According to HSE06 hybrid DFT, Nb₄B₂SnTe in P6̄m2, No. 187 has a unit cell volume (Z = 1) of 130.9 Å³.

At the r²SCAN+U level, TaCrF₈ in C2/c, No. 15 shows a unit cell volume of 694.0 Å³ and a number of formula units Z of 4.

According to PET-MAD-S 1.6 (machine-learned potential), CdLiNaSiS₂Se₂ in P1, No. 1 has a unit cell volume of 191.3 Å³ and a number of formula units Z of 1.

At the SevenNet-0 (machine-learned potential) level, TlIn₂RbSe₄ in P6̄m2, No. 187 shows a unit cell volume (8 atoms) of 233.5 Å³.

At the AM05 level, InAg₂Au in P6̄m2, No. 187 shows a unit cell volume (4 atoms) of 73.38 Å³ and a volume per atom of 18.35 Å³.

At the r²SCAN+D3(BJ) level, WO2 in R3m shows a unit cell volume (hexagonal axes, Z = 3) of 102.5 Å³.

According to DFT (PBEsol), Mg₃Pb₃SSe₅ in P3m1, No. 156 has a unit cell volume (Z = 1) of 286.0 Å³.

According to DFT (PBEsol), Mg4Hg2STe5 in P3m1 has a unit cell volume of 301.7 Å³ and a number of formula units Z of 1.

At the PBEsol+U level, VInO₄ in I4₁/a, No. 88 shows a unit cell volume of 266.5 Å³ and a number of formula units Z of 4.

At the BEEF-vdW level, Mg2ScSn3 in Cmmm shows a unit cell volume (12 atoms) of 284.1 Å³ and a volume per atom of 23.67 Å³.

At the r²SCAN+rVV10 level, BN in F-43m shows a unit cell volume (8 atoms) of 46.96 Å³ and a volume per atom of 5.870 Å³.

According to r²SCAN-L, CuHfSi in P6₃/mmc, No. 194 has a unit cell volume (6 atoms) of 91.80 Å³.

According to PET-MAD-S 1.6 (machine-learned potential), Na₂NCl in P6̄m2, No. 187 has a unit cell volume of 151.6 Å³ and a number of formula units Z of 2.

According to DFT (PBEsol), WV₂C₂ in Cmc2₁, No. 36 has a unit cell volume of 203.1 Å³ and a number of formula units Z of 4.

According to r2SCAN meta-GGA, UOs in Pmma has a unit cell volume of 71.16 Å³ and a number of atoms in the cell of 4.

According to r2SCAN meta-GGA, Pb₄PdCs in I4/mcm, No. 140 has a unit cell volume (Z = 4) of 862.6 Å³ and a volume per atom of 35.94 Å³.

At the MACE-MPA-0 (machine-learned potential) level, RhNb₃ in Fm3̄m, No. 225 shows a unit cell volume of 273.7 Å³, a number of formula units Z of 4 and a volume per atom of 17.10 Å³.

At the r2SCAN meta-GGA level, Sc₂NaKO₄ in R3̄m, No. 166 shows a unit cell volume (hexagonal axes) of 303.1 Å³, a number of formula units Z of 3 and a volume per atom of 12.63 Å³.

According to AM05, RuBaSb in P4/nmm, No. 129 has a unit cell volume (6 atoms) of 163.4 Å³ and a volume per atom of 27.23 Å³.

At the DFT-LDA level, SnPbTe₂ in P4/mmm, No. 123 shows a unit cell volume (4 atoms) of 128.1 Å³ and a volume per atom of 32.02 Å³.

According to DFT (PBEsol), NiPt₆Co₅ in Immm, No. 71 has a unit cell volume of 310.3 Å³, a number of formula units Z of 2 and a volume per atom of 12.93 Å³.

At the MACE-MPA-0 (machine-learned potential) level, CsCNO in Pnma shows a unit cell volume (16 atoms) of 403.3 Å³ and a volume per atom of 25.21 Å³.

According to DFT (PBEsol), HfGeO₄ in Cmmm, No. 65 has a unit cell volume of 132.6 Å³ and a number of atoms in the cell of 12.

According to r2SCAN meta-GGA, CdCu₂GeSe₂S₂ in Pmn2₁, No. 31 has a unit cell volume (16 atoms) of 341.6 Å³.